DFT results

Q: What does the study of a defect (r2SCAN, along one configuration coordinate) give for Cr_{Si} in 8H-SiC?
A: The width of the defect's emission band at half its height, at 300 K is 0.42 eV and the defect's Huang-Rhys factor is 3.2.

Q: What does the study of a defect (r2SCAN, along one configuration coordinate) give for Cr_{Ga} in ZnInGaO4 in R3m, No. 160?
A: The width of the defect's emission band at half its height, at 300 K is 0.65 eV and the defect's Huang-Rhys factor is 14.4.